Simulation summary

plutonium(III) oxysulfide (space group No. 194) by r²SCAN => cell volume V (10 atoms) 179.5 Å³, volume per atom 17.95 Å³